Computed values

CuMnO$_{6}$W in No. 102 by r2SCAN+U => net magnetic moment 2.00 μB/formula unit
AlAu$_{2}$Fe$_{4}$Hf$_{4}$In$_{3}$Rh$_{2}$ in No. 42 by HSE06 (remark: another spin order may be lower) => net moment 11.70 μB per formula unit
Fe5CoPtNi in P4/mmm by PBE (remark: another spin order may be lower) => magnetic moment 15.40 μB per formula unit
Al2SbP in I-42d by r2SCANh => net moment 0.00 μB per formula unit
VZnZr in No. 44 by r2SCAN => magnetic moment 0.00 μB/formula unit
Cu3Sn in P63/mmc by r2SCAN+rVV10 => magnetic moment 0.00 μB per formula unit
OTa$_{6}$ in No. 12 by r2SCAN => net moment 0.00 μB/formula unit
MnMo$_{4}$Ta$_{5}$ in No. 123 by r2SCAN => total spin moment per formula unit 0.00 μB
F$_{6}$IrRb in No. 166 by PBEsol (remark: other calculations of this phase find no net moment) => magnetic moment 2.0 μB/formula unit
Ni5Pd in R32 by HSE06 (remark: another spin order may be lower) => total spin moment per formula unit 4.55 μB
Al$_{5}$Mn$_{4}$Ni in No. 123 by AM05 (remark: other calculations of this phase find no net moment) => magnetic moment 8.85 μB per formula unit
Ru$_{2}$SbTaTeZr in No. 115 by r2SCAN => net magnetic moment per formula unit 0.00 μB
L12 Fe$_{3}$Ni in No. 221 by PBEsol => net magnetic moment per formula unit 6.20 μB
N$_{3}$Sr$_{2}$Ta in No. 15 by r2SCAN => total magnetic moment 0.00 μB/formula unit
CNZr$_{6}$ in No. 163 by r2SCAN => magnetic moment 0.00 μB per formula unit
LiPdGa2 in Fm-3m by PBE => magnetic moment 0.00 μB/formula unit
Fe2TcCl8 in C2/m by r2SCAN+U+rVV10 => total magnetic moment 0.00 μB per formula unit
Na5C8S2 in Imm2 by r2SCAN => total magnetic moment 0.00 μB per formula unit
Mn3HgS2Se2 in R3m by r2SCAN (remark: not the ground state) => net magnetic moment per formula unit 15.00 μB
AuGeMn$_{2}$ in No. 123 by MS-B86bl (remark: other calculations of this phase find no net moment) => net magnetic moment 8.17 μB per formula unit
AgCsF$_{5}$Zn in No. 15 by r2SCAN => total spin moment 0.00 μB per formula unit
Cs2O in Fm-3m by r2SCAN+rVV10 => total spin moment 0.00 μB per formula unit
AuFe$_{2}$Ni$_{3}$ in No. 123 by rev-vdW-DF2 (remark: another spin order may be lower) => magnetic moment per formula unit 6.93 μB
MgNi$_{2}$O$_{3}$ in No. 71 by HSE06 (remark: not the ground state) => total spin moment 4.00 μB per formula unit